Calculated properties

Within DFT (r2SCAN), intermetallic La3Ag8Zn3 in #12 is found to have a ρλ figure of merit along the worst transport axis of 22.1 ×10⁻¹⁶ Ω m². Within DFT (r2SCAN), SrCo3P2 (strontium cobalt phosphide) in #12 is found to have a volume per atom of 15.0 Å³/atom.